Computed values

Crystal	Space group	Theory	Result
wurtsalt ZnZrN2	No. 156	r2SCAN	volume of the unit cell 49.12 Å³; number of formula units Z 1; volume per atom 12.28 Å³
Sr4Cu2O7	P21/c	r2SCAN	volume of the unit cell (26 atoms) 359.6 Å³
Cu3ZnO4	P42/mmc	r2SCAN	volume of the unit cell 176.5 Å³; number of formula units Z 2; volume per atom 11.03 Å³
Ti2SiO	No. 160	r²SCAN+D3(BJ)	volume of the unit cell (hexagonal axes) 143.8 Å³; number of formula units Z 3
CuCoOS	No. 11	r2SCAN	volume of the unit cell (8 atoms) 116.2 Å³; volume per atom 14.53 Å³
ordered In0.5Ga0.5As0.5Sb0.5	No. 160	PBE+D3(BJ)	volume of the unit cell (hexagonal axes) 350.3 Å³; number of atoms in the cell 12
ordered Sn0.5Si1.5GeC	No. 156	GFN1-xTB (tight binding)	volume of the unit cell (8 atoms) 127.3 Å³; volume per atom 15.91 Å³
ordered Cd0.2Hg0.8Se0.4Te0.6	No. 160	PBEsol	volume of the unit cell (hexagonal axes, 30 atoms) 963.4 Å³
Ta5W	No. 12	r2SCAN	volume of the unit cell 211.8 Å³; number of atoms in the cell 12
MgSn5O6	Cm	PBE	volume of the unit cell 450.4 Å³; number of atoms in the cell 24
BaSrZr2O6	No. 123	PBEsol	volume of the unit cell 143.7 Å³; number of formula units Z 1; volume per atom 14.37 Å³
SiGe5P8	Cc	PET-OMat-S+D3(BJ) (machine-learned potential)	volume of the unit cell 1159 Å³; number of atoms in the cell 56; volume per atom 20.70 Å³
V12AsP3	Fm-3	SevenNet-0 (machine-learned potential)	volume of the unit cell 820.5 Å³; number of formula units Z 4; volume per atom 12.82 Å³
Sr2Pd2In	No. 15	PBEsol	volume of the unit cell (20 atoms) 498.3 Å³
AuInSn2	No. 99	LDA	volume of the unit cell (4 atoms) 90.39 Å³
Ni3GeS5	No. 14	r²SCAN+rVV10	volume of the unit cell (36 atoms) 594.4 Å³
Ag5Sn	No. 155	r2SCAN	volume of the unit cell (hexagonal axes) 328.2 Å³; number of formula units Z 3
RbPd3As2	No. 12	r²SCAN+rVV10	volume of the unit cell (Z = 4) 500.9 Å³
In3Te2	No. 12	BEEF-vdW	volume of the unit cell (Z = 2) 340.9 Å³; volume per atom 34.09 Å³
Ge3C	No. 115	MACE-MPA-0 (machine-learned potential)	volume of the unit cell 66.78 Å³; number of atoms in the cell 4; volume per atom 16.69 Å³
Ti3S2	No. 155	LDA	volume of the unit cell (hexagonal axes) 233.3 Å³; number of atoms in the cell 15
InSbSe	No. 6	r²SCAN+D3(BJ)	volume of the unit cell 200.9 Å³; number of formula units Z 2
Ca3CdZnAs2S2	No. 160	r²SCAN+rVV10	volume of the unit cell (hexagonal axes) 611.3 Å³; number of atoms in the cell 27; volume per atom 22.64 Å³
Mg3PtZn2	No. 123	HSE06	volume of the unit cell 102.3 Å³; number of atoms in the cell 6